Computed values

crystal, space group, method, result
Be2SiC2, P42/nmc, r2SCAN+rVV10, unit cell volume (10 atoms) 81.80 Å³
Ni2AgSn, Fm-3m, PET-MAD-S 1.6 (machine-learned potential), unit cell volume 232.4 Å³; number of formula units Z 4; volume per atom 14.52 Å³
Bi, P4/nmm, optB88-vdW, unit cell volume (2 atoms) 69.96 Å³; volume per atom 34.98 Å³
BeZn5Te6, P3m1, DFT (PBEsol), unit cell volume (Z = 1) 323.2 Å³
Rb2Na2SeTe, P4mm, r2SCAN meta-GGA, unit cell volume 205.0 Å³; number of formula units Z 1; volume per atom 34.17 Å³
LaHfNi2Ge2, P-3m1, HSE06 hybrid DFT, unit cell volume 109.0 Å³; number of formula units Z 1; volume per atom 18.17 Å³
Ca2PdAgP2, P-6m2, rVV10, unit cell volume (Z = 1) 125.7 Å³; volume per atom 20.96 Å³
BiScO3, R3c, SevenNet-0 (machine-learned potential), unit cell volume (hexagonal axes) 422.0 Å³; number of formula units Z 6; volume per atom 14.07 Å³
IrNi3Si2, P-3m1, SevenNet-0 (machine-learned potential), unit cell volume (6 atoms) 70.28 Å³; volume per atom 11.71 Å³
Sc2AlN3, C2/m, PET-OMAD-S (machine-learned potential), unit cell volume (Z = 4) 247.7 Å³
ordered Hf1.5Ti0.5CrSi2, Amm2, HSE06 hybrid DFT, unit cell volume (20 atoms) 308.6 Å³
Ti2VW3, P4/mmm, r2SCAN meta-GGA, unit cell volume (6 atoms) 92.35 Å³; volume per atom 15.39 Å³
Ba2CaB2O6, R-3m, DFT (PBEsol), unit cell volume (hexagonal axes) 448.0 Å³; number of formula units Z 3
WRu2Al, Fm-3m, DFT (PBEsol), unit cell volume (Z = 4) 223.5 Å³; volume per atom 13.97 Å³
Rb2MnPdBr6, Fm-3m, r2SCAN+U+rVV10, unit cell volume (40 atoms) 1169 Å³
WO3, P4/nmm, DFT (PBEsol), unit cell volume 111.5 Å³; number of formula units Z 2
CrSnS2, R-3m, r2SCAN meta-GGA, unit cell volume (hexagonal axes) 250.9 Å³; number of atoms in the cell 12
ZnPb2Se3, P-3m1, DFT (PBEsol), unit cell volume 148.5 Å³; number of atoms in the cell 6; volume per atom 24.74 Å³
Bi3GaSe6, I41/amd, r2SCAN+rVV10, unit cell volume (80 atoms) 2359 Å³
NbCr3CN3, P3m1, r2SCAN meta-GGA, unit cell volume (Z = 1) 71.32 Å³; volume per atom 8.915 Å³
SrPd2Sn2, P-1, PET-OMAD-S (machine-learned potential), unit cell volume (5 atoms) 116.6 Å³
Y2Mg3Pb3, P63/mcm, r2SCAN meta-GGA, unit cell volume 447.7 Å³; number of atoms in the cell 16; volume per atom 27.98 Å³
ordered Sn0.125Si0.875C, P3m1, DFT (PBEsol), unit cell volume 175.8 Å³; number of atoms in the cell 16
Co3Mn7O11, Pm, r2SCAN+U, unit cell volume (42 atoms) 450.2 Å³
ZrAgIn, P-6m2, r2SCAN meta-GGA, unit cell volume 61.65 Å³; number of atoms in the cell 3; volume per atom 20.55 Å³
alpha-CuAlCl4, -, r2SCAN+D4, unit cell volume (Z = 2) 285.1 Å³
MgZnSnGeN4, P1, DFT (PBE), unit cell volume 208.0 Å³; number of formula units Z 2
Lu2ScAlO6, P4/mmm, MACE-MPA-0 (machine-learned potential), unit cell volume (10 atoms) 112.5 Å³
V2RuAg, P4/nmm, r2SCAN meta-GGA, unit cell volume (8 atoms) 117.7 Å³
Ge4S2SeTe, C2/m, PET-OMat-S (machine-learned potential), unit cell volume 360.0 Å³; number of formula units Z 2
SrCd(SeCN)4, P-1, r2SCAN meta-GGA, unit cell volume (14 atoms) 314.3 Å³
K7LiPb8O12, P1, r2SCAN meta-GGA, unit cell volume 602.6 Å³; number of formula units Z 1